{"compound": "TcI3Br", "space_group": "P21/m, monoclinic", "method": "r2SCAN+rVV10", "total spin moment per formula unit [μB]": 0.00}
{"compound": "SrRuTeO6", "space_group": "P312, trigonal", "method": "r2SCAN+D3(BJ)", "remark": "other calculations of this phase find no net moment", "total spin moment per formula unit [μB]": 2.00}
{"compound": "Ca2ScTaO6", "space_group": "P21/c", "method": "DFT (r2SCAN)", "total spin moment per formula unit [μB]": 0.00}
{"compound": "Ga3AlN4", "space_group": "Pm, monoclinic", "method": "HSE06+D3", "total spin moment per formula unit [μB]": 0.00}
{"compound": "AlV2O5", "space_group": "Fdd2", "method": "r2SCAN+U", "total spin moment per formula unit [μB]": 0.00}
{"compound": "GeWO4", "space_group": "P213, cubic", "method": "DFT (r2SCAN)", "total spin moment per formula unit [μB]": 0.00}
{"compound": "sodium manganese dioxide", "space_group": "P-1, triclinic", "method": "DFT (r2SCAN)", "total spin moment per formula unit [μB]": 0.00}
{"compound": "Rh2VSi", "space_group": "Cmcm", "method": "DFT (r2SCAN)", "total spin moment per formula unit [μB]": 0.00}
{"compound": "NiMn2VO6", "space_group": "P1, triclinic", "method": "r2SCAN+rVV10", "total spin moment per formula unit [μB]": 7.0}
{"compound": "AlB4O6N", "space_group": "P63mc, hexagonal", "method": "DFT (r2SCAN)", "total spin moment per formula unit [μB]": 0.00}
{"compound": "PtRu11O48", "space_group": "C2, monoclinic", "method": "r2SCAN+rVV10", "remark": "the magnetic order is undecided", "total spin moment per formula unit [μB]": 2.00}
{"compound": "ScAlCr2O6", "space_group": "R3", "method": "r2SCAN+U", "total spin moment per formula unit [μB]": 6.0}
{"compound": "Ca2Cu3AlGe4", "space_group": "C222, orthorhombic", "method": "DFT (r2SCAN)", "total spin moment per formula unit [μB]": 0.00}
{"compound": "MgCd2As2", "space_group": "P42/nmc, tetragonal", "method": "r2SCAN+rVV10", "total spin moment per formula unit [μB]": 0.00}
{"compound": "AgGe2As3", "space_group": "Cc", "method": "DFT (r2SCAN)", "total spin moment per formula unit [μB]": 0.00}
{"compound": "Cs4(O2)6Br", "space_group": "Im-3", "method": "DFT (r2SCAN)", "total spin moment per formula unit [μB]": 3.00}
{"compound": "Na2Pa2Te5", "space_group": "Cmce, orthorhombic", "method": "r2SCAN+rVV10", "total spin moment per formula unit [μB]": 2.00}
{"compound": "Fe3Ni2Ir", "space_group": "Cmmm, orthorhombic", "method": "DFT (r2SCAN)", "total spin moment per formula unit [μB]": 0.00}
{"compound": "Fe3Pd2Ni", "space_group": "Imma, orthorhombic", "method": "DFT (PBEsol)", "remark": "another spin order may be lower", "total spin moment per formula unit [μB]": 9.71}
{"compound": "NaCaAs", "space_group": "F-43m", "method": "hybrid DFT (HSE06)", "total spin moment per formula unit [μB]": 0.00}
{"compound": "Cu3CoN", "space_group": "R3m, rhombohedral", "method": "revTPSS", "remark": "another spin order may be lower", "total spin moment per formula unit [μB]": 0.78}
{"compound": "Sr2RuSnO6", "space_group": "I4/m", "method": "SCAN", "total spin moment per formula unit [μB]": 0.00}
{"compound": "Re3Se4Cl", "space_group": "P-1, triclinic", "method": "r2SCAN+rVV10", "total spin moment per formula unit [μB]": 0.00}
{"compound": "HfW3O8", "space_group": "P3m1, trigonal", "method": "hybrid DFT (HSE06)", "total spin moment per formula unit [μB]": 0.00}